Computed values

When Li3SrPb2 in P6/mmm, no. 191 is calculated with DFT (PBEsol), the magnetic moment per formula unit is 0.00 μB.

We ran DFT (r2SCAN) on Fe5Co3 in I4/mmm, no. 139 and found that its magnetic moment per formula unit is 19.05 μB.

When Lu7Ni8Zn14 in Fm-3m, no. 225 is calculated with DFT (r2SCAN), the magnetic moment per formula unit is 0.00 μB.

We ran DFT (r2SCAN) on MoZnGa2 in I4/mmm, no. 139 and found that its magnetic moment per formula unit is 0.00 μB.

When Hf2Ga3Al in Cmmm, no. 65 is calculated with DFT (r2SCAN), the magnetic moment per formula unit is 0.00 μB.

We ran hybrid DFT (HSE06) on TlInF4 in Cmcm, no. 63 and found that its magnetic moment per formula unit is 0.00 μB.

When LiTbSe2 in R-3m is calculated with hybrid DFT (HSE06) (remark: other calculations of this phase find no net moment), the magnetic moment per formula unit is 6.0 μB.

When Ti2CuAl3 in R-3m, no. 166 is calculated with r2SCAN+D3(BJ)-ATM, the magnetic moment per formula unit is 1.83 μB.

When LuNi2H6 in P6/mmm, no. 191 is calculated with DFT (r2SCAN), the magnetic moment per formula unit is 0.00 μB.

We ran r2SCAN+U on CuMn(CO3)2 in P-1, no. 2 and found that its magnetic moment per formula unit is 4.0 μB.

When Y2TaC2 in C2/c, no. 15 is calculated with DFT (r2SCAN), the magnetic moment per formula unit is 0.00 μB.

We ran r2SCAN+U on Fe4Ge3O12 in P1, no. 1 and found that its magnetic moment per formula unit is 0.00 μB.

When HgZnBO3 in Cm is calculated with r2SCAN+rVV10, the magnetic moment per formula unit is 0.00 μB.

When Cr2MoO9 in P4/mmm is calculated with DFT (PBE) (remark: another spin order may be lower), the magnetic moment per formula unit is 0.68 μB.

We ran DFT (r2SCAN) on BaAl4O7 in Pnma and found that its magnetic moment per formula unit is 0.00 μB.

When FePS3 in C2/m is calculated with r2SCAN0, the magnetic moment per formula unit is 4.0 μB.

We ran DFT (r2SCAN) on FeGaN2 in P3m1 and found that its magnetic moment per formula unit is 0.00 μB.

When MgNi3In2 in P6/mmm, no. 191 is calculated with DFT (r2SCAN), the magnetic moment per formula unit is 0.00 μB.

We ran hybrid DFT (HSE06) on rutile-type nickel difluoride (remark: not the ground state) and found that its magnetic moment per formula unit is 2.00 μB.

When YMg2Si2 in P4/mmm, no. 123 is calculated with DFT (r2SCAN), the magnetic moment per formula unit is 0.00 μB.

We ran DFT (r2SCAN) on YPaC3 in P4/nmm and found that its magnetic moment per formula unit is 0.00 μB.

We ran DFT (PBE) on LaAu3Br6 in R-3, no. 148 and found that its magnetic moment per formula unit is 0.00 μB.

We ran r2SCAN+rVV10 on HgGa2SnAs4 in I-4 and found that its magnetic moment per formula unit is 0.00 μB.

We ran rev-vdW-DF2 on LaCoSi in P4/nmm, no. 129 (remark: the magnetic order is undecided) and found that its magnetic moment per formula unit is 0.00 μB.

We ran hybrid DFT (HSE06) on MnFePdGa in F-43m (remark: another spin order may be lower) and found that its magnetic moment per formula unit is 7.03 μB.

We ran DFT (r2SCAN) on MgZn5O6 in P3m1, no. 156 and found that its magnetic moment per formula unit is 0.00 μB.

We ran DFT (r2SCAN) on MgTi6Ru7 in R-3 and found that its magnetic moment per formula unit is 0.00 μB.

We ran TASK on VInBiF6 in P3 (remark: another spin order may be lower) and found that its magnetic moment per formula unit is 3.00 μB.

We ran r2SCAN+rVV10 on Cd2AuGaSe4 in I-42m and found that its magnetic moment per formula unit is 0.00 μB.

When Cs2PbTe2 in Ibam is calculated with DFT (r2SCAN), the magnetic moment per formula unit is 0.00 μB.

When Sr5CrN5 in C2/m, no. 12 is calculated with DFT (r2SCAN), the magnetic moment per formula unit is 0.00 μB.

When YMnSi in P4/nmm, no. 129 is calculated with vdW-DF-cx (remark: other calculations of this phase find no net moment), the magnetic moment per formula unit is 1.85 μB.